{"compound": "La2Ni3PdP4", "space_group": "P-4m2", "method": "r²SCAN", "bare intraband plasma frequency ħω_p [eV]": 3.54, "smallest principal value of unscreened ħω_p [eV]": 2.66, "lowest plasmon energy [eV]": 16.36, "solar absorptivity of the opaque material [%]": 48, "visible transmittance T_vis at a film thickness of 10 nm [%]": 32, "hyperbolic spectral bandwidth Δ(ħω) [eV]": 0.00}
{"compound": "Ti2Mn2RhIrSi2", "space_group": "P-4m2", "method": "r²SCAN", "titanium electric field gradient (Vzz) [×10²¹ V/m²]": 0.88, "asymmetry parameter of the electric field gradient at Ti": 0.97, "unsigned quadrupole coupling constant (QCC) of Ti [MHz]": 5.24, "highest ν_NQR(Ti) [MHz]": 1.01, "rhodium electric field gradient (Vzz) [×10²¹ V/m²]": 0.25, "asymmetry parameter of the electric field gradient at Rh": 0.00}
{"compound": "Mn2SnS4", "space_group": "P2/m", "method": "r²SCAN", "average QTAIM charge of Mn [e]": 1.31, "average QTAIM charge of Sn [e]": 1.32, "average QTAIM charge of S [e]": -0.99}
{"compound": "Tl3NdDy2Te6", "space_group": "C2/m", "method": "r2SCAN+rVV10", "effective electron mass in the a direction [m_0]": 0.39, "electron effective mass me* along the b direction [m_0]": 0.43, "effective electron mass along c* [m_0]": 4.5}
{"compound": "AgMn(SO4)2", "space_group": "C2/m", "method": "HSE06", "calculated band gap [eV]": 1.80}
{"compound": "Cu2CdSnS2Se2", "space_group": "Fmm2", "method": "PET-MAD-S 1.6 (machine-learned potential)", "minimum optical phonon frequency ω_min at the Γ point (imaginary modes negative) [cm⁻¹]": 53.02, "Tr(κL)/3 at 300 K [W m⁻¹ K⁻¹]": 4.151, "average lattice thermal conductivity of the isotopically pure crystal at 300 K [W m⁻¹ K⁻¹]": 4.200}
{"compound": "Cs2PdI2Cl4", "space_group": "I4/mmm", "system": "mobile holes (h⁺)", "method": "HSE06 with spin–orbit coupling", "absolute Seebeck coefficient S(T = 900 K) at doping level N = 1e+18 cm⁻³ [μV/K]": 726, "absolute Seebeck coefficient S(T = 900 K) at doping level N = 1e+19 cm⁻³ [μV/K]": 563, "absolute Seebeck coefficient S(T = 900 K) at doping level N = 1e+20 cm⁻³ [μV/K]": 367, "absolute Seebeck coefficient S(T = 900 K) at doping level N = 1e+21 cm⁻³ [μV/K]": 185}
{"compound": "C4H8F4MoN2O4Zn", "space_group": "P3121", "method": "r2SCAN+rVV10 shifted to the HSE06 gap", "refractive index for 589 nm light polarised normal to the c axis": 1.72, "c-axis refractive index at 589 nm": 1.77}